Computed values

cubic LiNa3Br4 (P-43m, no. 215) | PW91 | volume of the unit cell: 266.3 Å³ | number of atoms in the cell: 8
orthorhombic PdCs2F3Cl (Amm2, no. 38) | WC | volume of the unit cell: 360.3 Å³ | number of formula units Z: 2 | volume per atom: 25.73 Å³
triclinic CH2As4 (P1, no. 1) | r2SCAN+D3(BJ) | volume of the unit cell (7 atoms): 133.2 Å³
monoclinic SnPb2MgSe3S (Pm, no. 6) | PBEsol | volume of the unit cell (Z = 1): 202.6 Å³ | volume per atom: 25.32 Å³
tetragonal In4Ca3O8 (I4/mmm, no. 139) | r2SCAN | volume of the unit cell: 419.4 Å³ | number of formula units Z: 2
orthorhombic Ga4PAs2Bi (Amm2, no. 38) | rev-vdW-DF2 | volume of the unit cell: 397.4 Å³ | number of atoms in the cell: 16
SnCd4SeTe4 (R3m) | PBEsol | volume of the unit cell (hexagonal axes, Z = 3): 802.9 Å³
trigonal Mg2SrSb2 (P-3m1, no. 164) | PBEsol+D3(BJ) | volume of the unit cell: 143.0 Å³ | number of atoms in the cell: 5
triclinic Hg2Ag4Ge2Te3SSe4 (P1, no. 1) | PBEsol | volume of the unit cell: 435.6 Å³ | number of atoms in the cell: 16
Sr3Ni2O5 (Cmmm) | r2SCAN | volume of the unit cell (20 atoms): 271.8 Å³
SrRu2O6 (P-31m) | r2SCAN | volume of the unit cell: 122.4 Å³ | number of formula units Z: 1 | volume per atom: 13.60 Å³
monoclinic Mo2HfO6 (P2_1/c, no. 14) | r2SCAN | volume of the unit cell: 819.4 Å³ | number of formula units Z: 8 | volume per atom: 11.38 Å³
monoclinic AlBe2MgAgTe5 (C2, no. 5) | r2SCAN+rVV10 | volume of the unit cell: 1099 Å³ | number of formula units Z: 4
orthorhombic Ag2RbCl3 (Cmc2_1, no. 36) | HSE06 | volume of the unit cell (24 atoms): 787.4 Å³
Bi2Ti2O7 (Fd-3m) | LDA | volume of the unit cell (Z = 8): 1067 Å³ | volume per atom: 12.13 Å³
tetragonal Pt6FeTm (P4/mmm, no. 123) | r2SCAN | volume of the unit cell (8 atoms): 125.8 Å³